Computed values

Crystal  Space group  Theory  Result
Ag3InTiSe4  P-43m  SCAN  volume of the conventional unit cell 251.6 Å³; number of atoms in the cell 9
Zr3Sn  Pm-3m  r2SCAN  unit cell volume 89.12 Å³; number of formula units Z 1; volume per atom 22.28 Å³
Nb3TeI7  P3m1  r²SCAN+rVV10  unit-cell volume (11 atoms) 354.1 Å³
Mg2PbGeP4  I-4  BLYP  conventional cell volume (Z = 2) 423.5 Å³
InAlB2N4  P3m1  PBEsol  unit cell volume 147.4 Å³; number of formula units Z 2; volume per atom 9.216 Å³
Na3CoO4  Pmn21  r²SCAN+U  unit cell volume 232.0 Å³; number of atoms in the cell 16
PaAu2Sn  Fm-3m  PBEsol  unit cell volume 337.9 Å³; number of atoms in the cell 16
Pd2CuH3  Immm  r2SCAN  conventional cell volume 101.0 Å³; number of atoms in the cell 12
SrMg2P2  P-3m1  r2SCAN  unit cell volume (Z = 1) 116.1 Å³
TiPd3Al2  P-3m1  PET-OMat-S (machine-learned potential)  cell volume 90.33 Å³; number of formula units Z 1
CaFe2PdO5  P4/mbm  r2SCAN  unit-cell volume (18 atoms) 204.5 Å³
Ca2InIO6  R3  PBEsol  cell volume (hexagonal axes, Z = 3) 456.0 Å³
FeSbSe  P21/c  HSE06  cell volume (Z = 4) 210.9 Å³
NbWRhAl  P4mm  r2SCAN  volume of the conventional unit cell 62.05 Å³; number of formula units Z 1; volume per atom 15.51 Å³
Al3P2As  Cm  GFN1-xTB (tight binding)  conventional cell volume 514.5 Å³; number of atoms in the cell 24; volume per atom 21.44 Å³
TiNbSi4  F222  MACE-MPA-0 (machine-learned potential)  volume of the unit cell 347.9 Å³; number of atoms in the cell 24